DFT results

* Ag31Pb2Cu16O64P15 [P1, No. 1]: DFT (r2SCAN) (remark: or more) electron mass in the heaviest direction 50 mₑ, hole mass in the heaviest direction 50 mₑ
* Li3PaS4 [P2/c]: r²SCAN+rVV10 (remark: or more) electron mass in the heaviest direction 50 mₑ